Calculated properties

Calculations on BaVF₆ (P-1, no. 2) with r²SCAN+U yield an elastic tensor component C24 of 2.9 GPa, an elastic tensor component C25 of 8.8 GPa, an elastic tensor component C26 of 0.8 GPa, an elastic tensor component C34 of 8.3 GPa, an elastic tensor component C35 of 3.8 GPa and an elastic tensor component C36 of 6.0 GPa.
With r2SCAN meta-GGA, we obtain for Rh₂AuSi₄ (R-3m, no. 166) an elastic tensor component C11 of 189 GPa, an elastic tensor component C12 of 158 GPa, an elastic tensor component C13 of 103 GPa, an elastic tensor component C33 of 355 GPa, an elastic tensor component C44 of 32.7 GPa and an elastic tensor component C14 of 3.4 GPa.